## CaS(100) [Fm-3m] deposited on SiO<sub>2</sub>(001) [P4<sub>1</sub>2<sub>1</sub>2]
r2SCAN+rVV10 with HSE06 band edges results
valence band discontinuity ΔE<sub>v</sub> (positive if higher in CaS): 3.09 eV
conduction band discontinuity ΔE<sub>c</sub> (positive if higher in CaS): -1.07 eV

## P(010) [Cmce] deposited on Ag<sub>2</sub>MoO<sub>4</sub>(110) [Fd-3m]
r2SCAN+rVV10 with HSE06 band edges results
valence band discontinuity ΔE<sub>v</sub> (positive if higher in P): 1.50 eV
conduction band discontinuity ΔE<sub>c</sub> (positive if higher in P): -1.60 eV

## Mg<sub>2</sub>Ge(110) [Fm-3m] deposited on CuAlS<sub>2</sub>(110) [I-42d], lattice match 2
r2SCAN+rVV10 with HSE06 band edges results
valence band discontinuity ΔE<sub>v</sub> (positive if higher in Mg<sub>2</sub>Ge): 1.09 eV
conduction band discontinuity ΔE<sub>c</sub> (positive if higher in Mg<sub>2</sub>Ge): -1.63 eV

## SnO<sub>2</sub>(100) [P4<sub>2</sub>/mnm] deposited on NaMgAs(001) [P4/nmm]
r2SCAN+rVV10 with HSE06 band edges results
valence band discontinuity ΔE<sub>v</sub> (positive if higher in SnO<sub>2</sub>): -3.49 eV
conduction band discontinuity ΔE<sub>c</sub> (positive if higher in SnO<sub>2</sub>): -2.40 eV

## CsAu(100) [Pm-3m] deposited on Pb<sub>2</sub>ZrTiO<sub>6</sub>(110) [I4mm] [perovskite (100)]
r2SCAN+rVV10 with HSE06 band edges results
valence band discontinuity ΔE<sub>v</sub> (positive if higher in CsAu): 1.40 eV

## Ga<sub>4</sub>GeO<sub>8</sub>(001) [C2/m] deposited on Ba<sub>2</sub>ZnN<sub>2</sub>(001) [I4/mmm]
r2SCAN+rVV10 with HSE06 band edges results
valence band discontinuity ΔE<sub>v</sub> (positive if higher in Ga<sub>4</sub>GeO<sub>8</sub>): -4.45 eV
conduction band discontinuity ΔE<sub>c</sub> (positive if higher in Ga<sub>4</sub>GeO<sub>8</sub>): -1.39 eV

## Cmc21 K2Se3(110) on Fm-3m PoO2(111)
r2SCAN+rVV10 with HSE06 band edges results
valence band discontinuity ΔE<sub>v</sub> (positive if higher in K<sub>2</sub>Se<sub>3</sub>): 1.27 eV

## GaP(110) [F-43m] deposited on AlInP<sub>2</sub>(100) [P-4m2] [zincblende (110)]
r2SCAN+rVV10 with dielectric-dependent hybrid r2SCAN band edges results
remark: not checked against measurements
valence band discontinuity ΔE<sub>v</sub> (positive if higher in GaP): 0.16 eV
conduction band discontinuity ΔE<sub>c</sub> (positive if higher in GaP): 0.09 eV

## Ge<sub>2</sub>ON<sub>2</sub>(110) [Cmc2<sub>1</sub>] deposited on IrF<sub>3</sub>(01-12) [R-3c]
r2SCAN+rVV10 with HSE06 band edges results
valence band discontinuity ΔE<sub>v</sub> (positive if higher in Ge<sub>2</sub>ON<sub>2</sub>): -1.93 eV
conduction band discontinuity ΔE<sub>c</sub> (positive if higher in Ge<sub>2</sub>ON<sub>2</sub>): -0.700 eV

## BeTe(110) [F-43m] deposited on CaMg<sub>2</sub>N<sub>2</sub>(10-11) [P-3m1]
r2SCAN+rVV10 with HSE06 band edges results
valence band discontinuity ΔE<sub>v</sub> (positive if higher in BeTe): -0.67 eV
conduction band discontinuity ΔE<sub>c</sub> (positive if higher in BeTe): -1.60 eV

## MgMoN<sub>2</sub>(0001) [P6<sub>3</sub>/mmc] deposited on Ta<sub>3</sub>N<sub>5</sub>(001) [Cmcm]
r2SCAN+rVV10 with HSE06 band edges results
valence band discontinuity ΔE<sub>v</sub> (positive if higher in MgMoN<sub>2</sub>): 1.82 eV
conduction band discontinuity ΔE<sub>c</sub> (positive if higher in MgMoN<sub>2</sub>): 0.864 eV

## ZnAl<sub>2</sub>O<sub>4</sub>(110) [Fd-3m] deposited on InP(110) [F-43m]
r2SCAN+rVV10 with HSE06 band edges results
valence band discontinuity ΔE<sub>v</sub> (positive if higher in ZnAl<sub>2</sub>O<sub>4</sub>): -2.98 eV
conduction band discontinuity ΔE<sub>c</sub> (positive if higher in ZnAl<sub>2</sub>O<sub>4</sub>): 1.67 eV